First-principles data

| compound | symmetry | functional | result |
|---|---|---|---|
| Cs$_{2}$RhF$_{5}$ | P4/mmm | r2SCAN+rVV10 | volume of the unit cell (Z = 1) 168.9 Å³ |
| Mg$_{2}$VI$_{6}$ | P-31m | r2SCAN+D3(BJ) | cell volume V (Z = 1) 302.7 Å³ |